First-principles data

Task: estimate the PBEsol result for Hf1 Sn1 Te4 (P4̄m2, #115).
Answer: unit cell volume 182.9 Å³ and number of atoms in the cell 6

Task: estimate the r2SCAN+rVV10 result for Mo2Te3Se (P63/mmc).
Answer: cell volume V 588.7 Å³ and number of atoms in the cell 24

Q: What does r2SCAN+SOC give for Ag1 Pd1 Sn2 (P4/mmm, #123)?
A: The volume of the conventional unit cell is 81.86 Å³ and the number of atoms in the cell is 4.

Q: What does HSE06 give for Cu1 Ni4 Se8 (F4̄3m, #216) (remark: doubtful: the cells may be in different spin or electronic states, so their differences needn't come from the stated change)?
A: The volume of the conventional unit cell (Z = 4) is 994.5 Å³ and the volume per atom is 19.12 Å³.